DFT (r2SCAN) predicts that Mn2Pd5Cu (I4/mmm) has a mean energy of a set of vacancies of 1.41 eV.
DFT (r2SCAN) gives the Pt-Cu-Zn compound PtCu2Zn (P4/mmm) a mean energy of a set of vacancies of 1.12 eV.
DFT (r2SCAN) predicts that Mn2InN (P63/mmc) has a mean energy of a set of vacancies of 0.81 eV.
DFT (r2SCAN) predicts that Sc2Fe3Ir (R-3m) has a mean energy of a set of vacancies of 2.93 eV.
DFT (r2SCAN) gives GdWSi (gadolinium tungsten silicide) (P4/nmm) a mean energy of a set of vacancies of 2.11 eV.
DFT (r2SCAN) gives the La-Ni-Zn compound LaNiZn (P-62m) a mean energy of a set of vacancies of 0.75 eV.
r²SCAN+rVV10 predicts that CdBiSb (cadmium bismuth antimonide) (P1) has a mean energy of a set of vacancies of 0.61 eV.
DFT (r2SCAN) gives Y5Si4 (Pnma) a mean energy of a set of vacancies of 1.21 eV.
DFT (r2SCAN) gives the Pd-Al compound Pd3Al (I4/mmm) a mean energy of a set of vacancies of 0.72 eV.
DFT (r2SCAN) gives Ti2GaSi3 (titanium gallium silicide) (Amm2) a mean energy of a set of vacancies of 1.62 eV.
DFT (r2SCAN) gives the Ta-Nb-Ni compound Ta3NbNi2 (Cmmm) a mean energy of a set of vacancies of 2.78 eV.
DFT (r2SCAN) predicts that MnCo3Ge2 (manganese cobalt germanide) (P-3m1) has a mean energy of a set of vacancies of 0.45 eV.
r²SCAN+rVV10 predicts that the Sr-Ga-Al compound Sr2GaAl (P63/mmc) has a mean energy of a set of vacancies of 1.87 eV.
r²SCAN+rVV10 gives SrSb2 (strontium antimonide) (P21/m) a mean energy of a set of vacancies of 0.49 eV.
DFT (r2SCAN) predicts that Y3NiSi3 (Imm2) has a mean energy of a set of vacancies of 1.60 eV.
DFT (r2SCAN) gives the Fe-Zn compound Fe2Zn3 (I4/mmm) a mean energy of a set of vacancies of 0.66 eV.